First-principles data

1. cubic Pb₅Sn₃Cu₄ (P-43m): r²SCAN+SOC cell volume 288.2 Å³, number of atoms in the cell 12